{"compound": "AsHBr2", "space_group": "P21, No. 4", "method": "r2SCAN+D4", "ρ [g/cm³]": 3.97, "decomposition energy (negative if stable) [meV/atom]": 26}
{"compound": "cubic perovskite CsCdF3", "space_group": "Pm-3m", "method": "GGA-PBE", "ρ [g/cm³]": 5.31, "decomposition energy (negative if stable) [meV/atom]": -29, "cohesive energy [eV per atom]": 3.43, "lab value": "density = 5.639 g/cm³ (perovskite (cubic), 298 K, X-ray)"}
{"compound": "BaPt2Ga", "space_group": "P63/mmc, No. 194", "method": "r²SCAN", "ρ [g/cm³]": 10.43, "decomposition energy (negative if stable) [meV/atom]": 59, "cohesive energy [eV per atom]": 4.90, "density of states at the Fermi level [per eV per atom]": 0.39}
{"compound": "chromium orthoniobate (CrNbO4)", "space_group": "I41md, No. 109", "method": "r²SCAN", "ρ [g/cm³]": 5.32, "decomposition energy (negative if stable) [meV/atom]": 7, "cohesive energy [eV per atom]": 6.25}
{"compound": "Ca2V3S5", "space_group": "P42/m, No. 84", "method": "r²SCAN", "ρ [g/cm³]": 3.49, "cohesive energy [eV per atom]": 4.94}
{"compound": "Sr3(SO4)2(TeO3)", "space_group": "P1, No. 1", "method": "r²SCAN", "ρ [g/cm³]": 3.32, "decomposition energy (negative if stable) [meV/atom]": 59, "cohesive energy [eV per atom]": 4.91}
{"compound": "HfPtGa", "space_group": "P-62c", "method": "r²SCAN", "ρ [g/cm³]": 14.27, "cohesive energy [eV per atom]": 6.00, "density of states at the Fermi level [per eV per atom]": 0.34}
{"compound": "half-Heusler TiPtSn", "space_group": "F-43m", "method": "r²SCAN", "ρ [g/cm³]": 10.14, "cohesive energy [eV per atom]": 5.48}
{"compound": "PbSnS3", "space_group": "Pnma", "method": "r²SCAN", "ρ [g/cm³]": 5.75, "decomposition energy (negative if stable) [meV/atom]": -11, "cohesive energy [eV per atom]": 3.54, "lab value": "density = 6.01 g/cm³ (orthorhombic, calculated from X-ray cell)"}
{"compound": "Li4ZrTiO6", "space_group": "P2/c, No. 13", "method": "r²SCAN", "ρ [g/cm³]": 3.90, "decomposition energy (negative if stable) [meV/atom]": 15, "cohesive energy [eV per atom]": 5.71}
{"compound": "t-barium tin tetrafluoride", "method": "r2SCAN+rVV10", "ρ [g/cm³]": 5.49, "decomposition energy (negative if stable) [meV/atom]": -40, "cohesive energy [eV per atom]": 4.93, "lab value": "density = 5.15 g/cm³ (tetragonal, X-ray density)"}
{"compound": "LiMgOsH6", "space_group": "P-4m2, No. 115", "method": "r²SCAN", "ρ [g/cm³]": 5.08, "decomposition energy (negative if stable) [meV/atom]": 174, "cohesive energy [eV per atom]": 3.01, "density of states at the Fermi level [per eV per atom]": 0.19}
{"compound": "SrCoO2", "space_group": "I-42d, No. 122", "method": "r2SCAN+U", "ρ [g/cm³]": 5.26}
{"compound": "GaRhO3", "space_group": "Pna21", "method": "r²SCAN", "ρ [g/cm³]": 7.47, "cohesive energy [eV per atom]": 4.80}
{"compound": "K2SnSi2O7", "space_group": "R-3, No. 148", "method": "r2SCAN+rVV10", "ρ [g/cm³]": 3.78, "decomposition energy (negative if stable) [meV/atom]": 14, "cohesive energy [eV per atom]": 5.49}
{"compound": "Cs3LiAuI5", "space_group": "P1, No. 1", "method": "r2SCAN+rVV10", "ρ [g/cm³]": 4.96, "decomposition energy (negative if stable) [meV/atom]": 55, "cohesive energy [eV per atom]": 2.83}
{"compound": "Ca6PdPb", "space_group": "Immm, No. 71", "method": "r²SCAN", "ρ [g/cm³]": 3.44, "decomposition energy (negative if stable) [meV/atom]": 56, "cohesive energy [eV per atom]": 2.86, "density of states at the Fermi level [per eV per atom]": 0.53}
{"compound": "potassium plumbite (K2PbO2)", "space_group": "P-1, No. 2", "method": "r2SCAN+rVV10", "ρ [g/cm³]": 4.84, "decomposition energy (negative if stable) [meV/atom]": -8, "cohesive energy [eV per atom]": 3.57}
{"compound": "SrLa2Nb2O9", "space_group": "R32, No. 155", "method": "r²SCAN", "ρ [g/cm³]": 6.34, "decomposition energy (negative if stable) [meV/atom]": 78, "cohesive energy [eV per atom]": 6.76}
{"compound": "ordered Hg0.5Cd0.5P2", "space_group": "Pc, No. 7", "method": "r2SCAN+rVV10", "ρ [g/cm³]": 5.28, "decomposition energy (negative if stable) [meV/atom]": 26, "cohesive energy [eV per atom]": 2.80}
{"compound": "LuPt3", "space_group": "P63/mmc, No. 194", "method": "GGA-PBE", "ρ [g/cm³]": 18.44, "decomposition energy (negative if stable) [meV/atom]": 29, "cohesive energy [eV per atom]": 6.19, "density of states at the Fermi level [per eV per atom]": 0.85}
{"compound": "MgGaGe", "space_group": "P4/nmm, No. 129", "method": "r²SCAN", "ρ [g/cm³]": 4.85, "cohesive energy [eV per atom]": 2.83, "density of states at the Fermi level [per eV per atom]": 0.258}
{"compound": "KAgC2O5", "space_group": "P1", "method": "r²SCAN", "ρ [g/cm³]": 3.42, "decomposition energy (negative if stable) [meV/atom]": 61, "cohesive energy [eV per atom]": 5.03}
{"compound": "VCoAsTe", "space_group": "P3m1, No. 156", "method": "r²SCAN", "ρ [g/cm³]": 7.29, "decomposition energy (negative if stable) [meV/atom]": 149, "cohesive energy [eV per atom]": 3.92, "density of states at the Fermi level [per eV per atom]": 0.57}
{"compound": "Rb4BaSrAg2", "space_group": "P3m1, No. 156", "method": "r2SCAN+rVV10", "ρ [g/cm³]": 2.61, "decomposition energy (negative if stable) [meV/atom]": 49, "cohesive energy [eV per atom]": 1.81, "density of states at the Fermi level [per eV per atom]": 0.68}
{"compound": "Mn2Be3Ga", "space_group": "R-3m, No. 166", "method": "DFT-LDA", "ρ [g/cm³]": 6.16, "density of states at the Fermi level [per eV per atom]": 0.42}
{"compound": "RbTaTeO6", "space_group": "Imma, No. 74", "method": "r²SCAN", "ρ [g/cm³]": 5.99, "decomposition energy (negative if stable) [meV/atom]": -85, "cohesive energy [eV per atom]": 5.26}
{"compound": "Rb2SnPo5", "space_group": "I4/mcm, No. 140", "method": "r2SCAN+rVV10", "ρ [g/cm³]": 7.06, "cohesive energy [eV per atom]": 2.71}
{"compound": "LuZrOsZn", "space_group": "P4/nmm", "method": "r²SCAN", "ρ [g/cm³]": 11.57, "decomposition energy (negative if stable) [meV/atom]": 70, "cohesive energy [eV per atom]": 5.33, "density of states at the Fermi level [per eV per atom]": 0.59}
{"compound": "LaB3O6", "space_group": "P21", "method": "r²SCAN", "ρ [g/cm³]": 5.01, "decomposition energy (negative if stable) [meV/atom]": 12, "lab value": "LaB3O6 (monoclinic, C2/c): density = 4.18 g/cm³ (single crystal)"}
{"compound": "MnOs2O6", "space_group": "R3, No. 146", "method": "r2SCAN+U", "ρ [g/cm³]": 8.55}
{"compound": "aluminium orthoborate (AlBO3)", "space_group": "I-4m2, No. 119", "method": "GGA-PBE", "ρ [g/cm³]": 3.78, "decomposition energy (negative if stable) [meV/atom]": 225, "cohesive energy [eV per atom]": 6.30}